DFT results

According to r2SCAN+SOC, Zn$_{3}$Ru$_{2}$La [P6/mmm] has a volume of the conventional unit cell of 102.8 Å³ and a number of formula units Z of 1.
According to MACE-MPA-0 (machine-learned potential), La2NiS4 [I4/mmm] has a unit-cell volume of 317.6 Å³ and a number of atoms in the cell of 14.
According to r²SCAN, Hg$_{2}$Ag$_{3}$CuSi$_{2}$S$_{8}$ [P1] has a cell volume of 344.4 Å³ and a number of atoms in the cell of 16.
According to PET-OMat-S (machine-learned potential), NiMn [R-3m] has a unit cell volume (hexagonal axes) of 64.50 Å³ and a number of atoms in the cell of 6.
According to r²SCAN, Ag$_{3}$Sr$_{2}$BaP$_{3}$ [P-62m] has a unit cell volume of 220.8 Å³, a number of formula units Z of 1 and a volume per atom of 24.53 Å³.
At the MACE-MPA-0 (machine-learned potential) level, Al$_{3}$Mg$_{2}$La [P6/mmm] shows a cell volume of 129.4 Å³ and a number of atoms in the cell of 6.
At the r2SCAN+U level, brownmillerite-type Co$_{2}$Sr$_{2}$O$_{5}$ [Ima2] shows a volume of the conventional unit cell (36 atoms) of 472.7 Å³.
According to PBEsol, Sn$_{2}$PbBaSe$_{6}$ [P4/mmm] has a unit cell volume (10 atoms) of 287.6 Å³.
At the PBE+U level, Sr2NiAl3O8 [P21] shows a cell volume of 401.0 Å³ and a number of formula units Z of 2.
According to r2SCAN+rVV10, TaCrScO$_{7}$ [C2] has a unit cell volume of 544.4 Å³ and a number of formula units Z of 4.
According to PBEsol, ReW$_{2}$ [Cmmm] has a cell volume of 183.9 Å³ and a number of formula units Z of 4.
According to r2SCAN+rVV10, Ga$_{3}$Zn$_{9}$Mo$_{2}$ [P-3m1] has a volume of the unit cell of 218.5 Å³ and a number of atoms in the cell of 14.
According to r2SCAN+rVV10, CuGe2P3 [Cc] has a volume of the unit cell (24 atoms) of 454.6 Å³.
According to r²SCAN, Pt$_{4}$Co$_{5}$Mn [P2$_{1}$/m] has a cell volume of 525.2 Å³ and a number of formula units Z of 4.
At the PET-OMat-S (machine-learned potential) level, AlCu$_{2}$Pt [R3m] shows a cell volume (hexagonal axes, 24 atoms) of 320.6 Å³.
At the r2SCAN+rVV10 level, AlV4S8 [F-43m] shows a unit-cell volume (Z = 4) of 900.1 Å³.